Calculations on Hf2MnVPt4 (Cmmm) with DFT-HSE06 (remark: another spin order may be lower) yield a magnetic moment of 7.4 μB/formula unit.
With DFT-r2SCAN, we obtain for WVSSe<sub>3</sub> (P3m1, trigonal) (remark: another spin order may be lower) a magnetic moment of 0.98 μB/formula unit.
Calculations on Y<sub>2</sub>Fe<sub>2</sub>Ga<sub>2</sub>C (C2/m, monoclinic) with DFT-r2SCAN yield a magnetic moment of 0.00 μB/formula unit.
Calculations on α-gadolinium sesquisulfide with DFT-HSE06 yield a magnetic moment of 0.00 μB/formula unit.
Calculations on Sr<sub>3</sub>TaO<sub>5</sub> (P3, trigonal) with DFT-r2SCAN (remark: the magnetic order is undecided) yield a magnetic moment of 0.33 μB/formula unit.
With vdW-DF-cx, we obtain for EuZn<sub>2</sub>P<sub>2</sub> (P-3m1, trigonal) a magnetic moment of 6.99 μB/formula unit.
With DFT-r2SCAN, we obtain for Ti<sub>2</sub>MnCoRh<sub>2</sub>Ga<sub>2</sub> (P-4m2, tetragonal) a magnetic moment of 1.69 μB/formula unit.
Calculations on Al<sub>3</sub>RuO<sub>6</sub> (P2, monoclinic) with DFT-r2SCAN yield a magnetic moment of 0.00 μB/formula unit.
With DFT-PBE, we obtain for ZrTi2Ni9 (R-3m) a magnetic moment of 0.00 μB/formula unit.
With DFT-r2SCAN, we obtain for lanthanum cobalt oxide (LaCoO<sub>3</sub>) (P2<sub>1</sub>/m, monoclinic) a magnetic moment of 0.00 μB/formula unit.
With DFT-r2SCAN, we obtain for LaZnC (C2/m, monoclinic) a magnetic moment of 0.22 μB/formula unit.
Calculations on strontium copper oxychloride (Sr<sub>2</sub>CuO<sub>2</sub>Cl<sub>2</sub>) (I4/mmm, tetragonal) with DFT-PBE yield a magnetic moment of 0.00 μB/formula unit.
Calculations on BaCd<sub>2</sub>V<sub>2</sub>O<sub>8</sub> (P-3, trigonal) with r2SCAN+U yield a magnetic moment of 0.00 μB/formula unit.
With DFT-r2SCAN, we obtain for BeGa2O4 (P21/m) a magnetic moment of 0.00 μB/formula unit.
With DFT (LDA), we obtain for MnFeNi2Pt4 (I4/mmm) (remark: another spin order may be lower) a magnetic moment of 9.06 μB/formula unit.
With DFT-r2SCAN, we obtain for WFeB<sub>2</sub> (Pnma, orthorhombic) a magnetic moment of 0.00 μB/formula unit.